[r²SCAN] wurtzite AlSb (P63mc), carriers: holes, per-atom: 0.05: r2SCAN superconducting transition temperature at a doping of 0.05 holes per atom = 0.0 K, superconducting critical temperature Tc at a hole doping of 0.05 per atom (anisotropic theory, r2SCAN) = 0.0 K, electron-phonon coupling strength calculated with r2SCAN at a hole concentration of 0.05 per atom = 0.22, logarithmic average phonon frequency ω_log at 0.05 holes per atom in r2SCAN = 15.5 meV